InNbS3 [P21/m], -0.5% biaxial strain in the (100) plane; r2SCAN+D3(BJ); N(E) within ~0.2 eV of E$_F$ 0.199 states/eV per atom; strain energy 0.488 meV atom⁻¹; mean biaxial stress (tension positive) -0.668 GPa
rhombohedral alite (Ca$_3$SiO$_5$); r2SCAN meta-GGA (remark: signs depend on the cell's orientation); d$_{33}$ (SHG) -1.17 pm/V; d$_{31}$ (SHG) 0.79 pm/V; d$_{22}$ (SHG) 0.41 pm/V